Computed values

Ge$_2$Te$_3$ in P$\bar{3}$1m
functional: Boltzmann equation in r2SCAN+U+rVV10
wave-like tunneling fraction of the lattice thermal conductivity at room temperature from the Boltzmann transport equation with r2SCAN+U: 6.13 %
average phonon linewidth-to-frequency ratio at room temperature from the Boltzmann transport equation with r2SCAN+U: 2.56 %

Cu$_3$MgV$_4$O$_{14}$ in P1
functional: Boltzmann equation in r2SCAN+U+rVV10
wave-like tunneling fraction of the lattice thermal conductivity at room temperature from the Boltzmann transport equation with r2SCAN+U: 60.00 %
average phonon linewidth-to-frequency ratio at room temperature from the Boltzmann transport equation with r2SCAN+U: 7.70 %

CuMg$_2$V$_2$O$_8$ in P2$_1$/c
functional: Boltzmann equation in r2SCAN+U
wave-like tunneling fraction of the lattice thermal conductivity at room temperature from the Boltzmann transport equation with r2SCAN+U: 7.58 %
average frequency-normalised phonon broadening at room temperature at the r2SCAN+U level: 1.6 %